First-principles data

Al2AmSe4 (Cccm, no. 66); r2SCAN+rVV10; opposite-spin valence band edge below the VBM: 2.21 eV; onset of opposite-spin states above the bottom of the conduction band: 0.44 eV
CuMg2Ta2O8 (C2/c, no. 15); r2SCAN+U; opposite-spin valence band edge below the VBM: 0.21 eV; onset of opposite-spin states above the bottom of the conduction band: 2.38 eV